First-principles data

Within SevenNet-0 (machine-learned potential), MnAlGe (I4mm) is found to have a cell volume (Z = 2) of 80.57 Å³.
orthorhombic Cu₃GaO₆ (Ibca) was studied in r2SCAN+U, where its unit cell volume equals 793.6 Å³, its number of formula units Z equals 8 and its volume per atom equals 9.920 Å³.